Computed values

Ca2Mn2Si4O11(OH)4·2H2O [C2] / r2SCAN+U / formation energy -2.28 eV/atom
Fr2Au2P2Se6 [C2/m] / r2SCAN+rVV10 / formation energy -0.57 eV/atom
RuV3S6 [P6322] / r2SCAN / formation energy -1.01 eV/atom
Zr2WZn [P4/mmm] / r2SCAN / formation energy -0.08 eV/atom
MgCo6Ge6 [P6/mmm] / r2SCAN / formation energy -0.08 eV/atom
In5GaP3Sb3 [P3m1] / PBEsol / formation energy -0.10 eV/atom
Ti3Ta3Si4 [Amm2] / optB86b-vdW (remark: doubtful: it includes the strain energy of another functional's geometry) / formation energy -0.72 eV/atom
Ca6LaPt3 [P63mc] / r2SCAN / formation energy -0.76 eV/atom
Zn2Pt2SnO8 [Pnnm] / HSEsol / formation energy -1.16 eV/atom
ZnRh2Pt [I4/mmm] / r2SCAN+SOC / formation energy -0.23 eV/atom
CaPdS2O [Cmcm] / HSE06 (remark: doubtful: it includes the strain energy of another functional's geometry) / formation energy -0.94 eV/atom
Cs5Bi4 [C2/m] / r2SCAN+rVV10 / formation energy -0.55 eV/atom